| crystal | symmetry | method | remark | result |
|---|---|---|---|---|
| In3GaN4 | Cm | r2SCAN | signs depend on the cell's orientation | e$_{11}$ component of the piezoelectric stress tensor 0.44 C/m2; e$_{12}$ component of the piezoelectric stress tensor -0.59 C/m2; e$_{13}$ component of the piezoelectric stress tensor 0.06 C/m2; e$_{15}$ component of the piezoelectric stress tensor 0.63 C/m2; e$_{24}$ component of the piezoelectric stress tensor 0.04 C/m2; e$_{26}$ component of the piezoelectric stress tensor -0.45 C/m2 |
| SrCaZnN2 | I4mm | r2SCAN | signs depend on the cell's orientation | e$_{15}$ component of the piezoelectric stress tensor 0.08 C/m2; e$_{31}$ component of the piezoelectric stress tensor 0.36 C/m2; e$_{33}$ component of the piezoelectric stress tensor -0.60 C/m2 |
| trigonal Ba$_{2}$O$_{2}$SeTeZn$_{2}$ | P3m1 | r2SCAN | signs depend on the cell's orientation | e$_{15}$ component of the piezoelectric stress tensor -0.26 C/m2; e$_{22}$ component of the piezoelectric stress tensor 0.13 C/m2; e$_{31}$ component of the piezoelectric stress tensor -0.10 C/m2; e$_{33}$ component of the piezoelectric stress tensor -0.12 C/m2 |
| orthorhombic AlBa$_{2}$S$_{5}$Y | Cmc2$_{1}$ | r2SCAN+rVV10 and r2SCAN | signs depend on the cell's orientation | e$_{15}$ component of the piezoelectric stress tensor 0.04 C/m2; e$_{24}$ component of the piezoelectric stress tensor 0.06 C/m2; e$_{31}$ component of the piezoelectric stress tensor -0.06 C/m2; e$_{32}$ component of the piezoelectric stress tensor 0.27 C/m2; e$_{33}$ component of the piezoelectric stress tensor -0.07 C/m2 |
| MgGa2TeSe3 | P1 | r2SCAN+rVV10 and r2SCAN | signs depend on the cell's orientation | e$_{21}$ component of the piezoelectric stress tensor -0.01 C/m2; e$_{22}$ component of the piezoelectric stress tensor -0.01 C/m2; e$_{23}$ component of the piezoelectric stress tensor -0.01 C/m2; e$_{24}$ component of the piezoelectric stress tensor 0.01 C/m2; e$_{25}$ component of the piezoelectric stress tensor 0.11 C/m2; e$_{26}$ component of the piezoelectric stress tensor -0.02 C/m2 |